Simulation summary

r2SCAN run on Cs₂Mo₃O₉(TeO₃) in P6₃, no. 173 finished: formation energy per atom = -2.04 eV per atom
r²SCAN+rVV10 run on ZnBe2I4Cl2 in Ibam finished: formation energy per atom = -0.97 eV per atom